Computed values

1. TlMgPS4 [P21/m]: r2SCAN meta-GGA energy above hull 32 meV/atom, cohesive energy 3.47 eV/atom, density 3.94 g/cm³, formation energy with spin-orbit coupling -0.735 eV/atom
2. Fr2I6LiPu [Fm-3m]: r2SCAN+rVV10 energy above hull 0.0 meV/atom, density 5.60 g/cm³, formation energy with spin-orbit coupling -1.548 eV/atom
3. Ag5BiTe4 [Pmmn]: r2SCAN+rVV10 energy above hull 41 meV/atom, cohesive energy 2.93 eV/atom, density 8.07 g/cm³, formation energy with spin-orbit coupling -0.063 eV/atom
4. ErKP2S7 [P21/c]: r2SCAN meta-GGA (remark: 4f levels left out) energy above hull 0.0 meV/atom, density 3.09 g/cm³